DFT results

* Cu₂SSe in #156: MACE-MPA-0 (machine-learned potential) unit-cell volume 225.5 Å³, number of atoms in the cell 12, volume per atom 18.79 Å³
* KVMoF₆ in #216: HSE unit-cell volume 559.4 Å³, number of atoms in the cell 36
* PbCd₂S₃ in #44: GGA-PBEsol unit-cell volume (Z = 2) 331.7 Å³
* ScAlSi in Cmcm: PET-OMat-S (machine-learned potential) unit-cell volume 208.7 Å³, number of atoms in the cell 12
* Ni₁₂MgSi₃ in #123: BEEF-vdW unit-cell volume 179.6 Å³, number of atoms in the cell 16
* Pb₄Ge₃Sn in #8: MACE-MPA-0 (machine-learned potential) (remark: doubtful: it relaxed to a cell whose proportions differ from the given one's by over 8%) unit-cell volume 508.3 Å³, number of formula units Z 2, volume per atom 31.77 Å³
* CrNb5Se8 in Pm: r²SCAN unit-cell volume (Z = 1) 306.7 Å³, volume per atom 21.91 Å³
* CsGaHf₂O₆ in #71: r2SCANh unit-cell volume 655.2 Å³, number of atoms in the cell 40
* MgGaAlSeS₂Te in #1: r²SCAN unit-cell volume (Z = 1) 178.6 Å³
* rhombohedral barium metatitanate in #160: GGA-PBEsol unit-cell volume (hexagonal axes, 15 atoms) 192.8 Å³
* HfAuZn₂ in #123: r²SCAN unit-cell volume 67.68 Å³, number of atoms in the cell 4
* CaSn₂S₃ in #139: HSE unit-cell volume (12 atoms) 291.3 Å³
* Sn3S4Te2 in C2/m: rVV10 unit-cell volume (Z = 2) 498.4 Å³
* GeSi₆C in #8: vdW-DF-cx unit-cell volume (16 atoms) 286.3 Å³
* Ta₂Nb₃N₅ in #38: GGA-PBE unit-cell volume 218.8 Å³, number of formula units Z 2
* EuAg₅ in #191: GGA-PBEsol unit-cell volume (Z = 1) 121.8 Å³, volume per atom 20.31 Å³
* Mg₃Cu₂ZnSi₂ in #156: r2SCAN+rVV10 unit-cell volume 127.9 Å³, number of formula units Z 1, volume per atom 15.99 Å³
* ScAlO3 in C2/m: GGA-PBE unit-cell volume 230.5 Å³, number of formula units Z 4
* SnMoS4 in P-6m2: PET-OMat-S+D3(BJ) (machine-learned potential) unit-cell volume 117.5 Å³, number of formula units Z 1
* LaMn₁₂ in #139: PET-OMat-S (machine-learned potential) unit-cell volume 332.8 Å³, number of formula units Z 2
* rubidium niobate in #99: GGA-PBEsol unit-cell volume 79.87 Å³, number of atoms in the cell 5
* zinc-blende ZnS: GGA-PBE unit-cell volume (Z = 4) 161.6 Å³, volume per atom 20.21 Å³
* Mn₃Co₄Pd in #115: r²SCAN (remark: doubtful: two programs disagree under PBEsol) unit-cell volume 100.5 Å³, number of formula units Z 1
* GeICl₂ in #12: rev-vdW-DF2 unit-cell volume 570.6 Å³, number of formula units Z 4, volume per atom 35.66 Å³
* YMo₂N₃ in #123: r²SCAN unit-cell volume 440.3 Å³, number of atoms in the cell 36, volume per atom 12.23 Å³
* hexagonal perovskite caesium magnesium chloride: PET-OMAD-S (machine-learned potential) unit-cell volume (10 atoms) 276.1 Å³, volume per atom 27.61 Å³
* HfZrSnO₆ in #156: GGA-PBE unit-cell volume (9 atoms) 100.4 Å³, volume per atom 11.16 Å³
* GaAlP₂ in #115: TPSS unit-cell volume (4 atoms) 82.63 Å³
* PbDyBi3Si3O13 in P21: r²SCAN unit-cell volume 566.6 Å³, number of atoms in the cell 42
* MgSnO2 in P4mm: PBE+D3(BJ) unit-cell volume (Z = 1) 68.76 Å³, volume per atom 17.19 Å³
* caesium chloride in #216: GGA-PBEsol unit-cell volume 449.8 Å³, number of atoms in the cell 8
* MgScHf₂N in #123: HSE unit-cell volume (Z = 1) 88.75 Å³